| formula | space group | measured | method | result |
|---|---|---|---|---|
| lead yttrium chloride (PbYCl5) | Pna2_1 | - | r2SCAN+rVV10 | density 4.21 g/cm³; energy above competing phases 15 meV/atom; cohesive energy 4.15 eV/atom |
| bismuth vanadate (BiVO4) | P4/nbm | BiVO4 (pucherite, Pbcn): density 6.63 g/cm³ (calculated from unit cell, X-ray) | r2SCAN meta-GGA | density 7.11 g/cm³; cohesive energy 5.11 eV/atom |